{"compound": "Au₂TiAl", "space_group": "P4/mmm, #123", "method": "HISS", "magnetic moment [Bohr magnetons per atom]": 0.3}
{"compound": "Ra(OH)Cl·2H₂O", "space_group": "P4/nmm, #129", "method": "r2SCAN+rVV10 shifted to the HSE06 gap", "long-wavelength refractive index": 1.65, "optical dielectric constant": 2.73, "index of refraction at 589 nm": 1.67, "long-wavelength birefringence": 0.020, "Δn at 589 nm": 0.022, "Abbe value": 61}
{"compound": "CsK2AsO4", "space_group": "I-42m", "method": "GGA-PBEsol", "atomic volume [Å³ per atom]": 20}
{"compound": "CaCe2Se2F4", "space_group": "I4/mmm", "method": "r²SCAN", "average QTAIM atomic volume of Ca [Å³]": 11.7, "average QTAIM atomic volume of Ce [Å³]": 18.6, "average QTAIM atomic volume of Se [Å³]": 28.6, "average QTAIM atomic volume of F [Å³]": 13.8}
{"compound": "potassium sodalite (K₄Al₃Si₃O₁₂Cl)", "method": "HSE06", "optical dielectric constant": 2.16, "index of refraction (n)": 1.47, "birefringence δ": 0.000, "below-gap reflectance": 0.036, "electronic part of the polarisability (α_el) [Å³ per formula unit]": 26.6}
{"compound": "SrSiO3", "space_group": "Pm-3m", "system": "Si vacancy", "method": "r2SCAN with HSE06 band edges", "photoluminescence linewidth at room temperature for recombination of a conduction-band electron with the defect in charge state -3 [eV]": 0.66}
{"compound": "12R-Cs₂NaFeF₆", "method": "r2SCAN+U", "F_vib including zero-point energy at 50 K [meV atom⁻¹]": 39, "F_vib including zero-point energy at 100 K [meV atom⁻¹]": 35, "F_vib including zero-point energy at 200 K [meV atom⁻¹]": 17, "F_vib including zero-point energy at 298 K [meV atom⁻¹]": -11, "F_vib including zero-point energy at 600 K [meV atom⁻¹]": -138, "F_vib including zero-point energy at 1000 K [meV atom⁻¹]": -364}
{"compound": "Rb2SnAs2S6", "space_group": "P-3", "method": "r2SCAN+rVV10 shifted to the HSE06 gap", "refractive index perpendicular to the c axis at 589 nm": 2.75, "RI at 589 nm (along c)": 2.27}
{"compound": "Y3ScRu8", "space_group": "R3m", "method": "r²SCAN", "shear modulus [GPa]": 29.7, "E-modulus [GPa]": 84.3, "Poisson's ratio (μ)": 0.42, "density [g/cm3]": 8.96, "inverse volume compressibility [GPa]": 172, "A_U": 2.2}
{"compound": "LaAg₂MnCl₈", "space_group": "P1̄, #2", "method": "r2SCAN+U+rVV10", "valence band effective density of states N_v at room temperature [cm⁻³]": 1.2e+20, "ΔE to next VB (same spin) [eV]": 0.02, "energy separation between the spin-up and spin-down valence-band maxima [eV]": 0.06}
{"compound": "C6H12CaN4O9S2", "space_group": "P-1", "method": "r2SCAN+rVV10", "ΔH_f [eV per atom]": -0.8}
{"compound": "HgCdS2", "space_group": "Pnma", "method": "r2SCAN+rVV10", "average electron effective mass [mₑ]": 0.10}
{"compound": "YOF (yttrium oxyfluoride)", "space_group": "P2₁/c, #14", "method": "r²SCAN", "remark": "without LO-TO splitting", "top zone-centre optical mode [cm⁻¹]": 611}
{"compound": "La₄CoAu", "space_group": "C2/c, #15", "method": "r²SCAN", "remark": "elastically unstable", "stiffness coefficient c11 [GPa]": 63.1, "stiffness coefficient c12 [GPa]": 28.1, "stiffness coefficient c13 [GPa]": 38.9, "stiffness coefficient c22 [GPa]": 61.4, "stiffness coefficient c23 [GPa]": 30.0, "stiffness coefficient c33 [GPa]": 63.0}
{"compound": "NiAsF", "space_group": "P2₁, #4", "method": "r2SCAN shifted to the HSE06 gap", "principal refractive index at 589 nm (45° from a)": 3.36, "n_b(589 nm)": 5.95, "principal refractive index at 589 nm (axis inclined 42° to c)": 4.45}
{"compound": "La₂AlWN₅", "space_group": "Pbca, #61", "method": "the learned potential PET-OMATPES, at its own relaxed structure and not DFT's", "V_0 (MLIP-relaxed structure) [Å³ per atom]": 13.55, "E_f (MLIP energies, MLIP-relaxed geometries) [eV per atom]": -1.319, "energy relative to competing phases from a machine-learning potential at its own optimized geometries [meV atom⁻¹]": 143}